DFT results

According to PET-MAD, the (001) facet of Bi$_{25}$In$_{27}$O (space group P1, no. 1) has a MLIP molecular adsorption energy of H$_{2}$O (MLIP-relaxed structures) of -0.43 eV.